Calculated properties

Within RPA@r²SCAN, In3Se in No. 166 is found to have a total energy with respect to the Imm2 structure of -32.80 meV atom⁻¹.